First-principles data

[DFT-PBEsol] CaSbNO2 (Ima2): cell volume (20 atoms) = 249.5 Å³
[HSE06+D3] xenotime-type scandium phosphate: cell volume V (24 atoms) = 246.2 Å³, volume per atom = 10.26 Å³
[DFT-PBEsol] Mg3Hg2Te5 (I-4m2, no. 119): volume of the unit cell = 677.7 Å³, number of atoms in the cell = 20
[DFT-r2SCAN] BaAuCdGe2 (I-4m2): cell volume V = 236.7 Å³, number of atoms in the cell = 10